DFT results

bilayer with MoSTe on top of HfSeS by HSE06 with r2SCAN's spin-orbit shift (remark: unreliable, as it has next to no gap) -> theoretical energy gap of HfSeS 1.411 eV, theoretical energy gap of MoSTe 1.490 eV
bilayer with PtSe$_2$ on top of PtSSe by HSE06 with r2SCAN's spin-orbit shift -> theoretical energy gap of PtSSe 2.11 eV, theoretical energy gap of PtSe$_2$ 1.74 eV